DFT results

Cl4K2S (space group I4/mmm); PBEsol; conventional cell volume (14 atoms) 402.1 Å³
Ca2SeTe (space group P4/mmm); PET-MAD-S 1.6 (machine-learned potential); conventional cell volume 108.6 Å³; number of formula units Z 1
CrFeV2 (space group P4/mmm); PBEsol; volume of the unit cell 46.70 Å³; number of atoms in the cell 4
Fe4O40ScTa4Y15 (space group Pm); r2SCAN+U; unit-cell volume 831.4 Å³; number of formula units Z 1; volume per atom 12.99 Å³
CrMnO7Sr3 (space group Aea2); PBE+U; unit cell volume (Z = 4) 606.7 Å³
HfRh4SiZn2 (space group P4/mmm); HSE06; cell volume (Z = 1) 111.1 Å³
CuPt2Th (space group Pnma); r2SCAN; volume of the conventional unit cell 293.1 Å³; number of atoms in the cell 16
Fe4Ir (space group R-3m); r2SCAN+rVV10; unit cell volume (hexagonal axes, Z = 3) 185.9 Å³
ZrVCu2Ga4 (space group P4mm); PBEsol; unit cell volume (8 atoms) 119.0 Å³
Cr2F6Rb (space group Imma); r2SCAN+U; volume of the conventional unit cell (36 atoms) 557.6 Å³
AsHgNa (space group P63mc); r2SCAN; unit cell volume 135.0 Å³; number of formula units Z 2
thorium nitride bromide (space group P4/nmm); r2SCAN+rVV10; unit cell volume 127.1 Å³; number of atoms in the cell 6; volume per atom 21.18 Å³